Computed values

| crystal | symmetry | method | shear modulus [GPa] | Young's modulus [GPa] |
|---|---|---|---|---|
| Mn3B | Pnma | r2SCAN meta-GGA | 114 | 251 |